crystal  space group  system  theory  result
In2 Te5  C2/m  electrons in the conduction band  HSE06 + spin-orbit coupling  S (900 K, doping 1e+18 cm⁻³) -578 μV/K; S (900 K, doping 1e+19 cm⁻³) -395 μV/K; S (900 K, doping 1e+20 cm⁻³) -211 μV/K; S (900 K, doping 1e+21 cm⁻³) -76 μV/K
C1 F1 O3 Rb3  R-3c  electrons in the conduction band  r2SCAN + spin-orbit coupling  S (900 K, doping 1e+18 cm⁻³) -553 μV/K; S (900 K, doping 1e+19 cm⁻³) -356 μV/K; S (900 K, doping 1e+20 cm⁻³) -171 μV/K
F1 O3 Se1 Y1  P21/c  electrons in the conduction band  HSE06 + spin-orbit coupling  S (900 K, doping 1e+18 cm⁻³) -762 μV/K; S (900 K, doping 1e+19 cm⁻³) -564 μV/K; S (900 K, doping 1e+20 cm⁻³) -366 μV/K; S (900 K, doping 1e+21 cm⁻³) -176 μV/K
NaTmS2  R-3m  holes  HSE06  S (900 K, doping 1e+18 cm⁻³) 748 μV/K; S (900 K, doping 1e+19 cm⁻³) 550 μV/K; S (900 K, doping 1e+20 cm⁻³) 354 μV/K; S (900 K, doping 1e+21 cm⁻³) 174 μV/K
Be1 Mg1 Te2  P-4m2  electrons in the conduction band  r2SCAN + spin-orbit coupling  S (900 K, doping 1e+18 cm⁻³) -679 μV/K; S (900 K, doping 1e+19 cm⁻³) -481 μV/K; S (900 K, doping 1e+20 cm⁻³) -287 μV/K; S (900 K, doping 1e+21 cm⁻³) -125 μV/K
t-CPPD (Ca2P2O7·2H2O)  -  electrons in the conduction band  HSE06 + spin-orbit coupling  S (900 K, doping 1e+18 cm⁻³) -557 μV/K; S (900 K, doping 1e+19 cm⁻³) -360 μV/K; S (900 K, doping 1e+20 cm⁻³) -174 μV/K
NaCl-type CdSe  -  electrons in the conduction band  HSE06 + spin-orbit coupling  S (900 K, doping 1e+18 cm⁻³) -31 μV/K; S (900 K, doping 1e+19 cm⁻³) -66 μV/K; S (900 K, doping 1e+20 cm⁻³) -131 μV/K
Bi3 O3 S1  R-3  electrons in the conduction band  HSE06 + spin-orbit coupling  S (900 K, doping 1e+18 cm⁻³) 1 μV/K; S (900 K, doping 1e+19 cm⁻³) 1 μV/K; S (900 K, doping 1e+20 cm⁻³) 0 μV/K; S (900 K, doping 1e+21 cm⁻³) -7 μV/K